- AgIn2Sn2 (space group #42): SOGGA unit cell volume 466.4 Å³, number of formula units Z 4
- Y3BiO6 (space group #148): HSE06 hybrid DFT unit cell volume (hexagonal axes, Z = 6) 927.0 Å³
- LuFe2Co3 (space group P6/mmm): r2SCAN meta-GGA unit cell volume (6 atoms) 82.74 Å³
- CuCdGaS3 (space group #8): r2SCAN meta-GGA unit cell volume (Z = 2) 248.4 Å³